With MACE-MPA-0+D3(BJ) (machine-learned potential), we obtain for YAlN2 in P-4m2, tetragonal a unit cell volume of 55.54 Å³ and a number of atoms in the cell of 4.

With GGA-PBE, we obtain for alpha-Co a unit cell volume of 21.67 Å³ and a number of atoms in the cell of 2.

Calculations on BaMnV2O8 in C2/m with r2SCAN+U yield a unit cell volume of 349.7 Å³ and a number of formula units Z of 2.

With optB86b-vdW, we obtain for InGeTe3 in P-31m, trigonal a unit cell volume (Z = 2) of 317.9 Å³.

With r²SCAN, we obtain for Dy4Zr3O12 in P-1, triclinic a unit cell volume of 251.2 Å³ and a number of atoms in the cell of 19.

With r2SCAN+rVV10, we obtain for BaAsS3 in P2_1/c, monoclinic a unit cell volume of 510.4 Å³ and a number of formula units Z of 4.

With r2SCAN+rVV10, we obtain for LiSbTe2 in R-3m a unit cell volume (hexagonal axes) of 337.1 Å³ and a number of formula units Z of 3.

With GGA-PBEsol, we obtain for HfInSeS in R3m a unit cell volume (hexagonal axes, 12 atoms) of 274.9 Å³ and a volume per atom of 22.91 Å³.

With r²SCAN, we obtain for Ga3Sn2 in R-3m, rhombohedral a unit cell volume (hexagonal axes, 15 atoms) of 337.4 Å³.

With PET-MAD-S 1.6 (machine-learned potential), we obtain for CdHg3SeTe3 in R3m, rhombohedral a unit cell volume (hexagonal axes) of 814.5 Å³ and a number of formula units Z of 3.

Calculations on Mn2Fe4Co in C2, monoclinic with GGA-PBEsol (remark: doubtful: it relaxed to a cell whose proportions differ from the given one's by over 8%) yield a unit cell volume (Z = 2) of 143.5 Å³ and a volume per atom of 10.25 Å³.

Calculations on Sr2Al2Si2PN5 in P1, triclinic with MACE-MPA-0+D3(BJ) (machine-learned potential) yield a unit cell volume of 163.9 Å³ and a number of formula units Z of 1.

With r²SCAN, we obtain for HgZn3 in P6_3/mmc, hexagonal a unit cell volume of 137.9 Å³ and a number of formula units Z of 2.

With r²SCAN, we obtain for Cs2AgAlC6 in Cm, monoclinic a unit cell volume of 526.2 Å³ and a number of atoms in the cell of 20.

Calculations on ScAsS3 in R3c with DFT-LDA yield a unit cell volume (hexagonal axes, 30 atoms) of 634.5 Å³ and a volume per atom of 21.15 Å³.

Calculations on Y2CuInO5 in P3m1, trigonal with LDA+U yield a unit cell volume of 116.6 Å³ and a number of formula units Z of 1.

With r²SCAN, we obtain for Pt5HgP in P4/mmm, tetragonal a unit cell volume of 111.4 Å³ and a number of atoms in the cell of 7.

Calculations on Ag4OF in P2/m, monoclinic with BLYP yield a unit cell volume (Z = 1) of 96.65 Å³.

Calculations on NiPd5Si3 in I-4m2, tetragonal with PET-OMat-S (machine-learned potential) yield a unit cell volume (18 atoms) of 272.7 Å³.

Calculations on Na2HgBr2Cl2 in Cmmm, orthorhombic with DFT-LDA yield a unit cell volume of 348.8 Å³ and a number of formula units Z of 2.

Calculations on NaAgGa2O4 in P-3m1 with HSE yield a unit cell volume (8 atoms) of 89.04 Å³.

With r²SCAN, we obtain for PbHgSe2 in P3m1 a unit cell volume of 272.2 Å³, a number of formula units Z of 2 and a volume per atom of 34.02 Å³.

Calculations on GaAl2P3 in Imm2, orthorhombic with MACE-MPA-0+D3(BJ) (machine-learned potential) yield a unit cell volume of 242.4 Å³ and a number of formula units Z of 2.

With r²SCAN, we obtain for Sr2La2O5 in C2/m a unit cell volume (36 atoms) of 638.3 Å³.